Simulation summary

compound	symmetry	system	method	remark	result
tetragonal Sr3AlO4H	I4/mcm	neutral oxygen-site vacancy, vs. pure elements, 36 atoms/cell	vdW-DF-C09	doubtful: it includes the strain energy of another functional's geometry	E_form 6.50 eV
CaSnP2O8	C2/m	-	DFT-HSE06	-	cell volume per atom 12.8 Å³/atom
monoclinic Ba2SnAs2	P21/c	-	r2SCAN+rVV10	-	Pugh ratio (K/G) 1.70; speed of longitudinal sound waves 3.46 km/s; v_t 1.99 km/s; mean sound speed 2.21 km/s; Θ_D 205 K; κ_L,min 0.40 W/(m K)
RbNaTaCl6	P-31c	-	r2SCAN+rVV10	-	magnitude of m_s(Ta) with SOC 0.54 Bohr magnetons; spin contribution to the total magnetic moment with SOC 0.98 μB per formula unit
hexagonal Ca2NbIr3	P63/mmc	-	DFT-r2SCAN	-	average Bader charge of Ca 1.33 e; average Bader charge of Nb 1.14 e; average Bader charge of Ir -1.27 e
MnCuAl	P4/nmm	-	DFT-r2SCAN	-	theoretical band gap 0.00 eV
baddeleyite-type HfO2(−111)/NiAl(110) interface	-	-	r2SCAN+rVV10	this method failed a lab check: a work of adhesion's change between two substrates	separation work 1.02 J/m2; adhesion energy W_ad (capped at twice the metal's surface energy) 1.02 J/m2; angle of contact 119 degrees
triclinic Sr14Fe14O39	P1	-	r2SCAN+U	-	effective mass of electrons 5.10 m_0